{"formula": "rhombohedral CrBr₃", "xc": "HSE06+D3", "remark": "D3 may have made this false", "volume of the conventional unit cell (hexagonal axes) [Å³]": 611.3, "number of atoms in the cell": 24, "volume per atom [Å³]": 25.47}
{"formula": "CsGe3TaO9", "sg": "P-6c2", "xc": "DFT (r2SCAN)", "unit cell volume [Å³]": 454.7, "number of formula units Z": 2}
{"formula": "Ge1 In1 Se3", "sg": "#148", "xc": "r2SCAN+rVV10", "cell volume (hexagonal axes) [Å³]": 765.6, "number of formula units Z": 6}
{"formula": "TiICl2", "sg": "Amm2", "xc": "r2SCAN+U+rVV10", "unit-cell volume (Z = 4) [Å³]": 483.8}